r2SCAN+rVV10 run on orthorhombic Ba2Ga(1 1 2) surface in Pnma finished: workfunction = 2.7 eV